DFT results

formula, space group, theory, result
Al2Nb3TiC2, "P3m1, trigonal", PET-MAD-S 1.6 (machine-learned potential), unit cell volume 114.6 Å³; number of atoms in the cell 8
InCoLaO5, "P2_1/c, monoclinic", r2SCAN+U, volume of the unit cell (Z = 8) 773.1 Å³; volume per atom 12.08 Å³
Ta2MoN3, R32, vdW-DF3-opt1, "cell volume (hexagonal axes, 18 atoms) 189.1 Å³; volume per atom 10.50 Å³"
CoRh, P4/mmm, MACE-MPA-0 (machine-learned potential), cell volume V 76.36 Å³; number of atoms in the cell 6
Ni4PtPd2Fe, "P2/m, monoclinic", MACE-MPA-0 (machine-learned potential), volume of the conventional unit cell (24 atoms) 310.9 Å³
ScCsP2Se3S4, "C2, monoclinic", r2SCAN+rVV10, conventional cell volume 606.5 Å³; number of formula units Z 2
TiSnSi2O8, P3m1, PBEsol, unit cell volume (Z = 1) 257.2 Å³
Bi2RuO5, P21/c, r2SCAN, cell volume (32 atoms) 471.4 Å³
ZnPdZr4, "Cmmm, orthorhombic", HSE06, volume of the conventional unit cell (12 atoms) 244.0 Å³; volume per atom 20.34 Å³
Zr3Sn3N8, R3, PET-OMat-S (machine-learned potential), "unit cell volume (hexagonal axes, 42 atoms) 667.2 Å³"
Ti4Hf2Ge3N3, "C2/c, monoclinic", r2SCAN, unit cell volume 649.0 Å³; number of formula units Z 4
PdCu2Ag, Fm-3m, r2SCAN, cell volume (Z = 4) 219.8 Å³